First-principles data

Cd2Sn2AsP3 in C2 | Boltzmann equation in r²SCAN | fractional contribution of intermode tunnelling to κph at T = 300 K from the phonon Boltzmann equation in r2SCAN: 0.42 % | ratio of maximum to minimum directional lattice thermal conductivity at 300 K from the Boltzmann transport equation with the r2SCAN functional: 1.15 | minimum over directions of the lattice thermal conductivity κl at 300 K from r2SCAN Boltzmann transport: 11.35 W m⁻¹ K⁻¹ | average phonon linewidth-to-frequency ratio at 300 K from the Boltzmann transport equation with r2SCAN: 0.89 % | κl,avg at T = 300 K (r²SCAN): 12.3 W m⁻¹ K⁻¹
Bi2 O1 S2 in P4/nmm | Boltzmann equation in r²SCAN+rVV10 | fractional contribution of intermode tunnelling to κph at T = 300 K from the phonon Boltzmann equation in r2SCAN: 8.86 % | ratio of maximum to minimum directional lattice thermal conductivity at 300 K from the Boltzmann transport equation with the r2SCAN functional: 4.13 | minimum over directions of the lattice thermal conductivity κl at 300 K from r2SCAN Boltzmann transport: 0.95 W m⁻¹ K⁻¹ | average phonon linewidth-to-frequency ratio at 300 K from the Boltzmann transport equation with r2SCAN: 4.97 % | κl,avg (300 K, phonon BTE, r2SCAN): 2.92 W m⁻¹ K⁻¹
Bi1 Cs2 Rb1 Te3 in Pnma | Boltzmann equation in r²SCAN+rVV10 | fractional contribution of intermode tunnelling to κph at T = 300 K from the phonon Boltzmann equation in r2SCAN: 45.00 % | ratio of maximum to minimum directional lattice thermal conductivity at 300 K from the Boltzmann transport equation with the r2SCAN functional: 1.54 | minimum over directions of the lattice thermal conductivity κl at 300 K from r2SCAN Boltzmann transport: 0.18 W m⁻¹ K⁻¹ | average phonon linewidth-to-frequency ratio at 300 K from the Boltzmann transport equation with r2SCAN: 7.60 % | mean phonon thermal conductivity κph at 300 K calculated using r2SCAN with van der Waals corrections: 0.24 W m⁻¹ K⁻¹